Calculated properties

With r²SCAN, we obtain for Ca₄GaBi (C2/c) a Drude plasma energy ħΩ_p of 2.21 eV, a root mean square (RMS) electron velocity on the Fermi surface of 6.34 ×10⁵ m/s, an interconnect figure of merit ρλ of 71.9 ×10⁻¹⁶ Ω m², a lowest Drude plasma frequency of 0.77 eV, a maximum plasma frequency of 3.55 eV and a ρ_0λ along the best axis of 32.4 ×10⁻¹⁶ Ω m².
Calculations on Ba₄NiGa₃ (Pmm2) with r²SCAN yield a Drude plasma energy ħΩ_p of 2.12 eV, a root mean square (RMS) electron velocity on the Fermi surface of 2.84 ×10⁵ m/s, an interconnect figure of merit ρλ of 33.2 ×10⁻¹⁶ Ω m², a lowest Drude plasma frequency of 1.09 eV, a maximum plasma frequency of 3.02 eV and a ρ_0λ along the best axis of 18.0 ×10⁻¹⁶ Ω m².
With r²SCAN, we obtain for ScZr3C2Te2 (P3m1) a Drude plasma energy ħΩ_p of 2.93 eV, a root mean square (RMS) electron velocity on the Fermi surface of 4.14 ×10⁵ m/s, an interconnect figure of merit ρλ of 24.9 ×10⁻¹⁶ Ω m², a lowest Drude plasma frequency of 1.78 eV, a maximum plasma frequency of 3.36 eV and a ρ_0λ along the best axis of 19.6 ×10⁻¹⁶ Ω m².
Calculations on CaPd2Sn (P63/mmc) with r²SCAN yield a Drude plasma energy ħΩ_p of 6.13 eV, a root mean square (RMS) electron velocity on the Fermi surface of 7.59 ×10⁵ m/s, an interconnect figure of merit ρλ of 10.5 ×10⁻¹⁶ Ω m², a lowest Drude plasma frequency of 4.83 eV, a maximum plasma frequency of 6.69 eV and a ρ_0λ along the best axis of 9.04 ×10⁻¹⁶ Ω m².
With r²SCAN, we obtain for BaNiP (Cmce) a Drude plasma energy ħΩ_p of 0.33 eV, a root mean square (RMS) electron velocity on the Fermi surface of 2.58 ×10⁵ m/s, a lowest Drude plasma frequency of 0.13 eV, a maximum plasma frequency of 0.48 eV and a ρ_0λ along the best axis of 898 ×10⁻¹⁶ Ω m².
Calculations on La₆GeSe₃S₂ (C2/m) with r2SCAN+rVV10 yield a Drude plasma energy ħΩ_p of 3.30 eV, a root mean square (RMS) electron velocity on the Fermi surface of 5.18 ×10⁵ m/s, an interconnect figure of merit ρλ of 24.8 ×10⁻¹⁶ Ω m², a lowest Drude plasma frequency of 2.95 eV, a maximum plasma frequency of 3.63 eV and a ρ_0λ along the best axis of 20.9 ×10⁻¹⁶ Ω m².
With r²SCAN, we obtain for Y₂TaRu₅B₂ (P4/mbm) a Drude plasma energy ħΩ_p of 3.63 eV, a root mean square (RMS) electron velocity on the Fermi surface of 3.56 ×10⁵ m/s, an interconnect figure of merit ρλ of 15.1 ×10⁻¹⁶ Ω m², a lowest Drude plasma frequency of 2.88 eV, a maximum plasma frequency of 4.80 eV and a ρ_0λ along the best axis of 9.43 ×10⁻¹⁶ Ω m².
Calculations on Y₂MgAu₃ (P3̄m1) with r²SCAN yield a Drude plasma energy ħΩ_p of 4.10 eV, a root mean square (RMS) electron velocity on the Fermi surface of 5.46 ×10⁵ m/s, an interconnect figure of merit ρλ of 17.0 ×10⁻¹⁶ Ω m², a lowest Drude plasma frequency of 4.02 eV, a maximum plasma frequency of 4.14 eV and a ρ_0λ along the best axis of 16.6 ×10⁻¹⁶ Ω m².
Calculations on Zr₄GaN₂ (Cmcm) with r²SCAN yield a Drude plasma energy ħΩ_p of 3.24 eV, a root mean square (RMS) electron velocity on the Fermi surface of 4.38 ×10⁵ m/s, an interconnect figure of merit ρλ of 21.6 ×10⁻¹⁶ Ω m², a lowest Drude plasma frequency of 2.26 eV, a maximum plasma frequency of 4.59 eV and a ρ_0λ along the best axis of 11.3 ×10⁻¹⁶ Ω m².
With r²SCAN, we obtain for Sr₃Mg₂Au₃Sn (Amm2) a Drude plasma energy ħΩ_p of 3.11 eV, a root mean square (RMS) electron velocity on the Fermi surface of 4.15 ×10⁵ m/s, an interconnect figure of merit ρλ of 23.4 ×10⁻¹⁶ Ω m², a lowest Drude plasma frequency of 2.05 eV, a maximum plasma frequency of 3.93 eV and a ρ_0λ along the best axis of 14.9 ×10⁻¹⁶ Ω m².
Calculations on Hf₂RuSi₂ (C2/m) with r²SCAN yield a Drude plasma energy ħΩ_p of 2.68 eV, a root mean square (RMS) electron velocity on the Fermi surface of 3.62 ×10⁵ m/s, an interconnect figure of merit ρλ of 26.3 ×10⁻¹⁶ Ω m², a lowest Drude plasma frequency of 2.23 eV, a maximum plasma frequency of 3.08 eV and a ρ_0λ along the best axis of 21.8 ×10⁻¹⁶ Ω m².
Calculations on orthorhombic CoSe2 (Pnnm) with r²SCAN yield a Drude plasma energy ħΩ_p of 3.01 eV, a root mean square (RMS) electron velocity on the Fermi surface of 4.56 ×10⁵ m/s, an interconnect figure of merit ρλ of 26.8 ×10⁻¹⁶ Ω m², a lowest Drude plasma frequency of 2.63 eV, a maximum plasma frequency of 3.22 eV and a ρ_0λ along the best axis of 22.6 ×10⁻¹⁶ Ω m².
With r²SCAN, we obtain for TiPd8Zn2 (C2/m) a Drude plasma energy ħΩ_p of 3.04 eV, a root mean square (RMS) electron velocity on the Fermi surface of 2.95 ×10⁵ m/s, an interconnect figure of merit ρλ of 18.9 ×10⁻¹⁶ Ω m², a lowest Drude plasma frequency of 2.42 eV, a maximum plasma frequency of 3.58 eV and a ρ_0λ along the best axis of 15.3 ×10⁻¹⁶ Ω m².
Calculations on BaPd₂Ag₁₀ (Fmmm) with r²SCAN yield a Drude plasma energy ħΩ_p of 4.79 eV, a root mean square (RMS) electron velocity on the Fermi surface of 7.13 ×10⁵ m/s, an interconnect figure of merit ρλ of 16.2 ×10⁻¹⁶ Ω m², a lowest Drude plasma frequency of 4.53 eV, a maximum plasma frequency of 4.92 eV and a ρ_0λ along the best axis of 14.9 ×10⁻¹⁶ Ω m².
Calculations on PuSe2 (P4/nmm) with r²SCAN yield a Drude plasma energy ħΩ_p of 4.33 eV, a root mean square (RMS) electron velocity on the Fermi surface of 4.82 ×10⁵ m/s, an interconnect figure of merit ρλ of 21.8 ×10⁻¹⁶ Ω m², a lowest Drude plasma frequency of 0.44 eV, a maximum plasma frequency of 5.29 eV and a ρ_0λ along the best axis of 14.8 ×10⁻¹⁶ Ω m².
Calculations on Cr₂O₃F (Imma) with r2SCAN+U yield a Drude plasma energy ħΩ_p of 1.67 eV, a root mean square (RMS) electron velocity on the Fermi surface of 1.92 ×10⁵ m/s, an interconnect figure of merit ρλ of 36.2 ×10⁻¹⁶ Ω m², a lowest Drude plasma frequency of 1.42 eV, a maximum plasma frequency of 1.86 eV and a ρ_0λ along the best axis of 31.0 ×10⁻¹⁶ Ω m².